Simulation summary

r²SCAN+rVV10 predicts that Y₄IrTe₂Se (space group P2/m) has an elastic stiffness C11 of 115 GPa, an elastic stiffness C12 of 40.1 GPa, an elastic stiffness C13 of 45.0 GPa, an elastic stiffness C22 of 119 GPa, an elastic stiffness C23 of 51.3 GPa and an elastic stiffness C33 of 105 GPa.
r²SCAN+rVV10 predicts that HgNbI6 (space group C2/m) has a formation enthalpy of -0.4 eV atom⁻¹.